{"formula": "YBiFe6(BO3)8", "sg": "P2", "xc": "DFT-HSE06", "sizes of the largest moments within atomic spheres (Fe) [μB]": 4.08}
{"formula": "RbCoMnCl₆", "sg": "P1", "xc": "DFT-HSE06", "sizes of the largest moments within atomic spheres (Mn) [μB]": 3.76, "sizes of the largest moments within atomic spheres (Co) [μB]": 2.67}